Computed values

## VW2B2 (space group P4/mbm, no. 127)
DFT (LDA) results
unit cell volume (Z = 2): 105.5 Å³

## vacancy-ordered double perovskite Cs2PtBr6 (space group Fm-3m)
r²SCAN+rVV10 results
unit cell volume (Z = 4): 1187 Å³

## In3AlAs4 (space group P3m1, no. 156)
PET-OMAD-S (machine-learned potential) results
unit cell volume: 214.9 Å³
number of formula units Z: 1

## CaMgBiH (space group P4/nmm, no. 129)
DFT (LDA) results
unit cell volume (Z = 2): 165.6 Å³

## Sr2HfRuO6 (space group I4/m, no. 87)
DFT (r2SCAN) results
unit cell volume: 257.6 Å³
number of atoms in the cell: 20

## YInN2 (space group P-4m2, no. 115)
DFT (PBE) results
unit cell volume (Z = 1): 68.90 Å³

## Ga2ZrO5 (space group C2/c, no. 15)
DFT (r2SCAN) results
unit cell volume: 353.0 Å³
number of formula units Z: 4

## AgCu8 (space group C2/m, no. 12)
GFN1-xTB (tight binding) results
unit cell volume (Z = 2): 260.7 Å³
volume per atom: 14.48 Å³

## InOI (space group Pmmn, no. 59)
HSE06+D3 results
unit cell volume (Z = 2): 139.7 Å³
volume per atom: 23.28 Å³

## CaIn2O4 (space group Cmcm)
DFT (r2SCAN) results
unit cell volume: 354.0 Å³
number of atoms in the cell: 28
volume per atom: 12.64 Å³

## Hf2N3H2 (space group R-3m)
rev-vdW-DF2 results
unit cell volume (hexagonal axes, 21 atoms): 214.0 Å³
volume per atom: 10.19 Å³

## InAl2GaP3As (space group Pm, no. 6)
DFT (r2SCAN) results
unit cell volume: 177.9 Å³
number of formula units Z: 1

## SiTe (space group R-3m, no. 166)
r²SCAN+rVV10 results
unit cell volume (hexagonal axes): 308.9 Å³
number of formula units Z: 6

## Ti3ZrIn2C2 (space group P-3m1)
DFT (PBEsol) results
unit cell volume: 248.1 Å³
number of formula units Z: 2
volume per atom: 15.51 Å³

## TaVGa2 (space group Amm2, no. 38)
rev-vdW-DF2 results
unit cell volume: 123.1 Å³
number of formula units Z: 2
volume per atom: 15.39 Å³

## AgInTe2 (space group I-42d, no. 122)
DFT (r2SCAN) results
unit cell volume (16 atoms): 544.8 Å³